Task: estimate the r2SCAN+U result for Sr3CoIrO6 (C2/c).
Answer: total spin moment 4.00 μB per formula unit

Q: What does r2SCAN+U+rVV10 give for orthorhombic C1 Co1 F1 O3 (#62)?
A: The total spin moment is 0.00 μB per formula unit.